When Rb2NaAlSb2 (space group Ibam) is calculated with r²SCAN+rVV10, the mean electron mass is 0.62 electron masses.
When CdI2-type vanadium(II) chloride (space group P-3m1, No. 164) is calculated with r²SCAN+U+rVV10, the mean electron mass is 6.20 electron masses.
When Bi2 Ca2 Mg1 (space group Ibam, No. 72) is calculated with r²SCAN+rVV10, the mean electron mass is 0.56 electron masses.
We ran HSE06 on Au3 Bi2 K1 Rb2 (space group R-3m, No. 166) (+1.5% shear strain between [0001] and [11-20]) and found that its mean electron mass is 0.38 electron masses.
When Br4 K1 O1 V1 (space group C2, No. 5) is calculated with r²SCAN+rVV10, the mean electron mass is 3.40 electron masses.
When Al1 Ga1 Hg1 Te4 (space group I-4, No. 82) is calculated with r²SCAN+rVV10, the mean electron mass is 0.30 electron masses.
When Au1 Lu1 S1 Se1 (space group R-3m, No. 166) is calculated with LDA, the mean electron mass is 0.20 electron masses.
We ran r²SCAN on CeY2NpO8 (space group Pmmm) and found that its mean electron mass is 4.80 electron masses.
We ran LDA (VWN) on Ba1 Cs1 P1 (space group P4/nmm, No. 129) and found that its mean electron mass is 0.29 electron masses.
When Na1 O1 Rb1 (space group R-3m, No. 166) is calculated with HSE06, the mean electron mass is 0.50 electron masses.
When Ba2 F2 Se1 (space group Fddd, No. 70) is calculated with r²SCAN+rVV10, the mean electron mass is 0.83 electron masses.
When Al1 Cu2 In1 S4 (space group I-42m, No. 121) is calculated with r²SCAN, the mean electron mass is 0.22 electron masses.
We ran r²SCAN+rVV10 on C9H11AlO2S (space group P-1) and found that its mean electron mass is 4.10 electron masses.
When tin monoselenide (SnSe) (space group I4mm, No. 107) is calculated with r²SCAN+rVV10, the mean electron mass is 0.11 electron masses.
We ran r²SCAN+U+rVV10 on Fr2 I6 Li1 Mo1 (space group Fm-3m, No. 225) and found that its mean electron mass is 0.77 electron masses.
We ran r²SCAN+rVV10 on CuC4N10H10Br2 (space group P-1, No. 2) and found that its mean electron mass is 20.00 electron masses.